Simulation summary

r²SCAN run on Y3Sc2Sn3 [P63/mcm] finished: atomic volume = 26.3 Å³ per atom
r²SCAN run on Sr2PdCuAs4 [Amm2], (1 1 0) facet, 7.9 Å thick film finished: mean nearest-neighbour (NN) spacing = 2.593 Å, film thickness t from the outermost nuclear positions = 6.662 Å, smallest interatomic separation = 2.283 Å
r²SCAN run on Ba5Bi2OSe [P4/mmm], fixed Ba5Bi2OTe cell finished: calculated minimum vertical band gap = 0.872 eV
r²SCAN run on Cu2Ge2AsP3 [C2], 600 K finished: median heat-carrier MFP = 67 nm, median phonon group velocity (heat-carrying modes) = 2.6 km s⁻¹, thermal-conductivity-weighted median phonon lifetime = 23 ps
r²SCAN run on Ca2PdZn7 [P-4m2] finished: bulk elastic modulus = 68 GPa
r2SCAN+rVV10 run on MoGaAl [Amm2] finished: magnetic moment = 0.00 μB per atom
r2SCAN+rVV10 with HSE06 band edges run on CsGeI3(11-20) covered by Cu2CdSiTe4(110) finished: barrier height for holes going from Cu2CdSiTe4 to CsGeI3 = -0.18 eV, barrier height for electrons going from CsGeI3 to Cu2CdSiTe4 = -0.10 eV
GGA-PBEsol run on HoScMg [Pnma], (2 0 1) facet finished: vacuum work function = 3.28 eV